Simulation summary

Crystal	Space group	Case	Theory	Remark	Result	expt.
La2Pd5Zn	#107	-	r²SCAN	-	average volume of lanthanum atoms by Bader partitioning 20.4 Å³; average volume of palladium atoms by Bader partitioning 21.0 Å³; average volume of zinc atoms by Bader partitioning 15.7 Å³	-
Ti4GeN2S	P-6m2	-	r²SCAN	-	incompressibility 184 GPa	-
MgSSeZn	#1	-2.4% isotropic strain within the (001) plane	r²SCAN	-	lowest ω_opt(Γ) (< 0 if imaginary) 55.15 1/cm; orientationally averaged electronic relative permittivity εr,∞ 5.197; orientationally averaged refractive index in the long-wavelength limit 2.280	-
AlBMn	#12	-	r²SCAN	-	normalized volume derivative of the magnetic moment, (V/M)(dM/dV) 10.5; B 140 GPa	-
alpha-quartz SiO2	P3221	Al on Si's site next to Ga on Si's site	HSE06	the host may rearrange around Al_Si–Ga_Si(+1); shallow levels aren't counted	highest stable charge state 1 e	-
CuGa3P2Se2	#115	-	r²SCAN	without LO-TO splitting	maximum zone-center phonon frequency (no LO-TO splitting) 373 1/cm	-
MoSn2(0001)	#180	top layer a half layer of Sn, then Sn	r²SCAN	-	out-of-plane displacement of outer tin atoms (positive away from the slab centre) 0.00 Å	-
Fm-3m ZrO2(111) on Pnma Sr2Si(100)	-	-	r2SCAN+rVV10	-	work of separation (WoS) 0.687 J m-2; shortest film–substrate distance 2.43 Å; interface dipole barrier 1.11 eV	-
LuMnOP	#26	-	r²SCAN	-	magnetization M 0.0 Bohr magnetons per atom	-
Hf4N2Si	#63	-	r²SCAN	-	⟨ε2^inter⟩ (800–2500 nm) 36	-
Hf4PtPd	P4/mmm	-	PBEsol	-	lowest ω_opt(Γ) (< 0 if imaginary) 62.24 1/cm; phonon-limited basal-plane resistivity at room temperature 13.87 μΩ-cm; phonon-induced electrical resistivity in the c direction at room temperature 17.84 μΩ-cm; e-ph coupling constant 0.317; 300 K electron mean free path 9.144 nm	-
Be3CdMg2Se6	#5	-	PBEsol	-	hole conductivity effective mass (directional harmonic mean) 0.393 m₀; Voigt–Reuss–Hill shear modulus 26.09 GPa; VRH Young's modulus 68.60 GPa; highest phonon frequency at q = 0 for the cell used in the calculation 502.8 1/cm; energy of mixing ΔE_mix (reference states: BeMgSe2 and BeCdSe2, both in space group P-4m2) -1.477 meV per atom; νH 0.315	-
Y3SnB	Pm-3m	-	r²SCAN	-	intraband plasma frequency 1.73 eV; rms Fermi velocity ⟨v_F²⟩^(1/2) 3.31 ×10⁵ m/s; product of resistivity and mean free path 60.0 ×10⁻¹⁶ Ω m²	-
TeZn	#160	-	HSE06	-	electron band mass 0.12 m₀	TeZn (cubic (Td), F-43m): electron mass 0.12 m_e (single crystal)
Rb2AgScI6	Fm-3m	-	r2SCAN+rVV10	-	electric field gradient Vzz at Rb 0.00 ×10²¹ V/m²; electric field gradient Vzz at Ag 0.00 ×10²¹ V/m²; electric field gradient Vzz at Sc 0.00 ×10²¹ V/m²; electric field gradient Vzz at I 27.3 ×10²¹ V/m²; EFG asymmetry parameter η at the I site 0.00; I quadrupolar coupling constant CQ (absolute value) 454 MHz	-
BaO10Sc2Si3	#11	vanadium-on-scandium substitution	HSE06	-	(+2/+1) level relative to the valence band maximum 0.69 eV; (+2/+1) level's depth below the conduction band minimum 6.14 eV; (+1/0) level relative to the valence band maximum 1.99 eV; (+1/0) level's depth below the conduction band minimum 4.85 eV; (0/-1) level relative to the valence band maximum 4.37 eV; (0/-1) level's depth below the conduction band minimum 2.47 eV	-
Pd3Zn3Al2	P-62m	-	r²SCAN	-	distance between the nearest palladium and aluminum atoms 2.57 Å; distance between the nearest palladium and zinc atoms 2.69 Å	-
Ni6GeSi	P4/mmm	-	r²SCAN	-	spectral width of the hyperbolic regime 0.00 eV; ⟨ε2^inter⟩ (800–2500 nm) 38	-
WC-type NbN	P-6m2	at 600 K	r²SCAN	-	frequency at which the normalised accumulated lattice thermal conductivity reaches 50% 161 1/cm; frequency at which the normalised accumulated lattice thermal conductivity reaches 90% 262 1/cm	-
Br2Cl6I3Sb	#2	-	r2SCAN+rVV10	-	C45 0.1 GPa; C46 0.4 GPa; C56 2.3 GPa	-
amorphous Zr2Al2O7	-	interstitial O	HSE06	this method missed its lab check; a learned potential made the glass	SD of vertical charge transition level from E_VBM across defect sites (q: +1 → 0) 0.49 eV; SD of vertical charge transition level from E_VBM across defect sites (q: -1 → -2) 0.32 eV; SD of vertical charge transition level from E_VBM across defect sites (q: -2 → -1) 0.23 eV	-
Br4CsNp	#63	-	r2SCAN+rVV10	-	Np-projected spin moment magnitude from a calculation with spin-orbit coupling 3.56 μB	-
Nb2PtTi	#40	-	r²SCAN	-	incompressibility 205 GPa	-
CaZn4	#139	-	r²SCAN	-	DOS at EF 0.29 per eV per atom	-